- SrC2-II [C2/c], electrons: r2SCAN with spin–orbit coupling Seebeck coefficient at 900 K (doping 1e+18 per cm³) -572 μV/K, Seebeck coefficient at 900 K (doping 1e+19 per cm³) -374 μV/K, Seebeck coefficient at 900 K (doping 1e+20 per cm³) -187 μV/K
- Mg2GaSbN4 [Pmn21], mobile holes (h⁺): r2SCAN with spin–orbit coupling Seebeck coefficient at 900 K (doping 1e+18 per cm³) 814 μV/K, Seebeck coefficient at 900 K (doping 1e+19 per cm³) 616 μV/K, Seebeck coefficient at 900 K (doping 1e+20 per cm³) 418 μV/K, Seebeck coefficient at 900 K (doping 1e+21 per cm³) 226 μV/K